DFT results

Zr2TaC2N in I4/mmm
functional: HSE06
unit cell volume (Z = 2): 143.4 Å³

Ag2PdI6 in C2/m
functional: r2SCAN+rVV10
cell volume (Z = 2): 603.2 Å³

Ba4CaTe5 in R-3m
functional: PBEsol
unit cell volume (hexagonal axes): 1187 Å³
number of atoms in the cell: 30

Ir2SnSi in Pmmn
functional: r2SCAN
unit cell volume: 134.2 Å³
number of formula units Z: 2

Li2SnF6 in P-31m
functional: SevenNet-0 (machine-learned potential)
volume of the unit cell (9 atoms): 102.2 Å³

LiIrSi2O6 in R3
functional: r2SCAN
cell volume V (hexagonal axes, 30 atoms): 256.9 Å³
volume per atom: 8.562 Å³

CuGeF6 in P-1
functional: HISS
unit cell volume (Z = 1): 99.43 Å³

MgTi2Ta2N6 in C2/m
functional: r2SCAN
unit-cell volume (Z = 2): 232.5 Å³
volume per atom: 10.57 Å³

NiAs-type VS
functional: vdW-DF2
volume of the unit cell: 58.78 Å³
number of atoms in the cell: 4

PaOs4B4 in P42/n
functional: r2SCAN
cell volume V: 225.7 Å³
number of formula units Z: 2

HfSe5 in Cmcm
functional: vdW-DF3-opt2
unit cell volume: 616.1 Å³
number of formula units Z: 4
volume per atom: 25.67 Å³

CdZn2HgS4 in I-4
functional: PBEsol
conventional cell volume: 351.2 Å³
number of formula units Z: 2
volume per atom: 21.95 Å³

ScAsS in C2/m
functional: r2SCAN
unit-cell volume: 237.6 Å³
number of atoms in the cell: 12

HfMo2 in Fd-3m
functional: r2SCANh
unit cell volume (24 atoms): 427.7 Å³
volume per atom: 17.82 Å³

HfTe5 in Cmcm
functional: optB86b-vdW
unit-cell volume: 797.5 Å³
number of atoms in the cell: 24
volume per atom: 33.23 Å³

CrSSe in P3m1
functional: rev-vdW-DF2
cell volume V (Z = 1): 55.10 Å³

ScHfFeGe2 in C2/m
functional: r2SCAN
unit-cell volume (Z = 4): 330.4 Å³

CoAl3 in P63/mmc
functional: r2SCAN
unit cell volume: 110.0 Å³
number of atoms in the cell: 8

CaBi2O4 in P42/mbc
functional: r2SCAN+rVV10
conventional cell volume: 529.5 Å³
number of atoms in the cell: 28

Ge2Sb2Te5 in Cm
functional: PBEsol
volume of the conventional unit cell (18 atoms): 534.5 Å³

V2Ta in P-3m1
functional: TM
unit cell volume: 44.84 Å³
number of atoms in the cell: 3

Na2VF6 in P-3m1
functional: PBE+D3(BJ)
volume of the conventional unit cell (Z = 1): 110.3 Å³

AgAlSe2 in R-3m
functional: r2SCAN
cell volume (hexagonal axes, Z = 3): 240.7 Å³

Zr3TiO8 in P-43m
functional: r2SCAN
unit cell volume: 130.9 Å³
number of atoms in the cell: 12

Sr2SeSO2 in Cc
functional: PBEsol
cell volume (48 atoms): 1004 Å³

BiInO3 in Pna21
functional: r2SCAN+D3(BJ)
volume of the unit cell: 279.1 Å³
number of formula units Z: 4

BiSbSTe2 in P2/m
functional: LDA
unit cell volume: 289.6 Å³
number of atoms in the cell: 10

PbF3 in I4/mmm
functional: PET-MAD-S 1.6 (machine-learned potential)
cell volume (16 atoms): 369.1 Å³

CsScTe2 in I-42d
functional: r2SCAN
unit-cell volume: 736.6 Å³
number of atoms in the cell: 16

beta-PbO2
functional: r2SCAN
unit cell volume (6 atoms): 84.96 Å³

Na2CaIrO4 in P2/m
functional: r2SCAN
unit cell volume (Z = 1): 95.76 Å³
volume per atom: 11.97 Å³

spinel MnCr2S4 in Fd-3m
functional: r2SCAN
remark: not the ground state
cell volume: 1039 Å³
number of atoms in the cell: 56